Computed values

Compound; Space group; Theory; Density [g/cm³]; Energy above competing phases [meV/atom]; Cohesive energy [eV/atom]
Mg3O2S; Pmc21, no. 26; r²SCAN+rVV10; 2.76; 75; 4.88